Simulation summary

In2AsP (space group P-4m2) by hybrid DFT (HSE06) => net moment per formula unit 0.00 μB
CuCa2PbSi2O8 (space group P-3m1) by revTPSS (remark: another spin order may be lower) => net moment per formula unit 1.00 μB
RuDyAsO (space group P4/nmm) by DFT (r2SCAN) (remark: another spin order may be lower) => net moment per formula unit 4.91 μB
eta-carbide Ni2W4C by DFT (r2SCAN) => net moment per formula unit 0.00 μB
FeGe2F6 (space group P-1) by LDA+U (remark: another spin order may be lower) => net moment per formula unit 4.00 μB
HfFe2In (space group P4/mmm) by hybrid DFT (HSE06) (remark: another spin order may be lower) => net moment per formula unit 3.56 μB
CaAs2P (space group P-1) by DFT (r2SCAN) => net moment per formula unit 0.00 μB
AuSi2P3 (space group P3m1) by HSEsol => net moment per formula unit 0.00 μB
PuMgRhIn3 (space group Pmma) by DFT (r2SCAN) => net moment per formula unit 0.00 μB
WSeS (tungsten sulfoselenide) (space group P-3m1) by r2SCAN+rVV10 => net moment per formula unit 0.00 μB
Ca2YN2 (space group P-3m1) by DFT (r2SCAN) => net moment per formula unit 0.00 μB
GaInNb6 (space group Pm-3) by DFT (r2SCAN) => net moment per formula unit 0.00 μB
Mo4CoNb3 (space group P4/mmm) by DFT-PBEsol (remark: another spin order may be lower) => net moment per formula unit 1.32 μB
MoO2 (molybdenum dioxide) (space group Pbcn) by r2SCAN+U => net moment per formula unit 2.00 μB
PtRe3 (space group P63/mmc) by DFT-PBE => net moment per formula unit 0.00 μB
ZrLa3Sb5 (space group P63/mcm) by DFT (r2SCAN) => net moment per formula unit 0.00 μB